[r2SCAN] hcp iron (P6₃/mmc), (0001)-oriented surface: oxygen adsorption energy calculated with the r²SCAN functional = -1.334 eV